DFT results

Crystal & Symmetry & Functional & Remark & Result \\
\hline
InNbO4 & P-4m2 & PBE & - & unit cell volume 69.55 Å³; number of atoms in the cell 6 \\
Cu$_{2}$MgSc$_{3}$ & P4/mmm, tetragonal & HSE06 & - & conventional cell volume (6 atoms) 117.1 Å³ \\
Sc8C4S2TeSe & Imm2 & HSE06 & - & volume of the conventional unit cell (32 atoms) 518.8 Å³; volume per atom 16.21 Å³ \\
Cu2VSe3S & Cm & r²SCAN+D3(BJ) & - & unit cell volume (Z = 2) 309.9 Å³ \\
Lu$_{2}$PS & I4$_{1}$/amd, tetragonal & r²SCAN & - & volume of the unit cell (Z = 4) 322.7 Å³ \\
AuBaSb$_{2}$ & Cmcm, orthorhombic & r²SCAN+rVV10 & - & unit cell volume (16 atoms) 476.0 Å³; volume per atom 29.75 Å³ \\
CdHg$_{3}$Se$_{3}$Te & R3m, rhombohedral & HSE12+SOC & - & cell volume (hexagonal axes) 727.4 Å³; number of formula units Z 3; volume per atom 30.31 Å³ \\
zinc-blende GeSi & - & r²SCAN & - & cell volume V 170.6 Å³; number of atoms in the cell 8 \\
NaAl5Ge & Cmcm & r²SCAN+rVV10 & - & unit cell volume (Z = 4) 555.5 Å³ \\
Sc3InSi4O14 & C2 & SevenNet-l3i5 (machine-learned potential) & - & volume of the conventional unit cell (Z = 2) 527.3 Å³ \\
Hf$_{4}$NiPb$_{4}$Pd$_{7}$ & P$\bar{4}$3m, cubic & PBEsol & - & unit-cell volume (16 atoms) 284.3 Å³ \\
Cl$_{2}$PZn$_{2}$ & C2/m, monoclinic & MS0 & doubtful: the cell isn't fully relaxed & conventional cell volume 420.4 Å³; number of formula units Z 4; volume per atom 21.02 Å³ \\
SeTe$_{2}$Zr$_{3}$ & R32, rhombohedral & PET-OMat-S (machine-learned potential) & - & volume of the unit cell (hexagonal axes, Z = 3) 413.4 Å³ \\
BaIrP$_{2}$Rh & I$\bar{4}$m2, tetragonal & LAK & - & unit cell volume (10 atoms) 206.0 Å³; volume per atom 20.60 Å³ \\
HfTi2O6 & C222 & PBEsol & - & unit cell volume 376.1 Å³; number of atoms in the cell 18 \\
CuLaSi & P4/nmm, tetragonal & r²SCAN & - & unit cell volume (6 atoms) 126.4 Å³ \\
NiSiW & Pnma, orthorhombic & r²SCAN & - & unit cell volume 150.4 Å³; number of formula units Z 4 \\
InLi$_{2}$Mg$_{2}$ & R3m, rhombohedral & r²SCAN & - & unit-cell volume (hexagonal axes) 295.4 Å³; number of formula units Z 3; volume per atom 19.69 Å³ \\
ClH$_{4}$InNa$_{2}$O$_{4}$ & P4/nmm, tetragonal & r²SCAN & - & volume of the unit cell (Z = 2) 313.1 Å³ \\
As$_{2}$Au$_{2}$Li & I4/mmm, tetragonal & PBE & - & unit cell volume 213.4 Å³; number of formula units Z 2 \\
HfNb2VO8 & Cmmm & SevenNet-l3i5 (machine-learned potential) & - & unit-cell volume (24 atoms) 292.7 Å³ \\
Ga$_{2}$Ni$_{2}$RuZn & P4/mmm, tetragonal & r²SCAN & - & unit cell volume 74.22 Å³; number of formula units Z 1; volume per atom 12.37 Å³ \\
TiIrZn2 & P21/m & PBEsol & - & volume of the conventional unit cell 112.8 Å³; number of atoms in the cell 8 \\
trigonal MoTi₂CN₂ & P3m1, #156 & MS2 & - & unit cell volume 58.97 Å³; number of formula units Z 1 \\
AsCrO$_{4}$ & Cm, monoclinic & r²SCAN+U & - & volume of the unit cell 345.2 Å³; number of formula units Z 6; volume per atom 9.590 Å³ \\
La$_{3}$Mg & Pm$\bar{3}$m, cubic & r²SCAN+D3(BJ) & - & conventional cell volume (Z = 1) 131.7 Å³ \\
MgNiPdAl & I4/mmm & r²SCAN & - & conventional cell volume 223.2 Å³; number of atoms in the cell 16; volume per atom 13.95 Å³ \\
Ba$_{2}$H$_{2}$S & P$\bar{3}$m1, trigonal & r²SCAN & - & cell volume V 129.7 Å³; number of atoms in the cell 5; volume per atom 25.93 Å³ \\
B$_{2}$Ga$_{2}$K$_{2}$O$_{7}$ & P321, trigonal & HSE06 & - & unit cell volume 563.2 Å³; number of atoms in the cell 39; volume per atom 14.44 Å³ \\
CaF$_{5}$KMo & Pmmm, orthorhombic & HSE06 & - & volume of the unit cell 162.1 Å³; number of atoms in the cell 8 \\
Al$_{3}$InIr$_{4}$Rh$_{4}$Zn$_{4}$ & P$\bar{4}$2m, tetragonal & PBEsol & - & unit cell volume 218.4 Å³; number of formula units Z 1; volume per atom 13.65 Å³ \\
BiLaTe$_{3}$ & Cmcm, orthorhombic & PBE & - & volume of the unit cell 730.6 Å³; number of atoms in the cell 20 \\